{"compound": "CuAu2TiSe4", "space_group": "P-42m", "method": "r2SCAN+rVV10", "unit cell volume (8 atoms) [Å³]": 197.9}
{"compound": "WPdSi", "space_group": "F-43m", "method": "RPBE", "unit cell volume [Å³]": 208.3, "number of formula units Z": 4}
{"compound": "Mn2Pd4InP", "space_group": "R-3m", "method": "MACE-MPA-0 (machine-learned potential)", "unit cell volume (hexagonal axes, 24 atoms) [Å³]": 373.5}
{"compound": "Ba3Dy2P4S16", "space_group": "Pbcn", "method": "RPBE", "cell volume [Å³]": 2779, "number of formula units Z": 4, "volume per atom [Å³]": 27.79}
{"compound": "P-phase sodium niobate", "method": "GGA-PBEsol", "unit-cell volume [Å³]": 474.0, "number of formula units Z": 8, "volume per atom [Å³]": 11.85}
{"compound": "CsIO3", "space_group": "R3m", "method": "r²SCAN", "unit cell volume (hexagonal axes) [Å³]": 309.2, "number of atoms in the cell": 15, "volume per atom [Å³]": 20.61}
{"compound": "Xe", "space_group": "Fmmm", "method": "PET-OMat-S+D3(BJ) (machine-learned potential)", "cell volume (8 atoms) [Å³]": 546.0}
{"compound": "Ag2BiSbF8", "space_group": "I4/mmm", "method": "HSE", "volume of the conventional unit cell [Å³]": 364.7, "number of atoms in the cell": 24}
{"compound": "NaSbSe2", "space_group": "R-3m", "method": "r2SCAN50", "volume of the conventional unit cell (hexagonal axes, 12 atoms) [Å³]": 302.4}
{"compound": "FePd5", "space_group": "P4/mmm", "method": "r²SCAN", "cell volume V (Z = 1) [Å³]": 87.27}
{"compound": "Hf2Ti3MoN6", "space_group": "Cm", "method": "PET-OMat-S (machine-learned potential)", "unit-cell volume [Å³]": 251.6, "number of formula units Z": 2}
{"compound": "Tl3UGe2Se6", "space_group": "C2/m", "method": "r2SCAN+rVV10", "cell volume V (24 atoms) [Å³]": 655.7, "volume per atom [Å³]": 27.32}
{"compound": "TlCdAsTe3", "space_group": "P3m1", "method": "r²SCAN", "volume of the unit cell (Z = 1) [Å³]": 196.7, "volume per atom [Å³]": 32.79}
{"compound": "Mn8C3N", "space_group": "C2/m", "method": "r2SCAN+rVV10", "volume of the conventional unit cell [Å³]": 248.0, "number of formula units Z": 2}
{"compound": "RhIrAl2", "space_group": "P4/mmm", "method": "r²SCAN", "conventional cell volume [Å³]": 53.20, "number of atoms in the cell": 4}
{"compound": "Tl2SnTe2", "space_group": "R-3m", "method": "r2SCAN+rVV10", "cell volume V (hexagonal axes, 15 atoms) [Å³]": 501.1}